Mg14ZnCoO16 (Pmmm) by r2SCAN+U → average volume of magnesium atoms by Bader partitioning 4.5 Å^3, average volume of zinc atoms by Bader partitioning 8.4 Å^3, average volume of cobalt atoms by Bader partitioning 8.8 Å^3, average volume of oxygen atoms by Bader partitioning 13.7 Å^3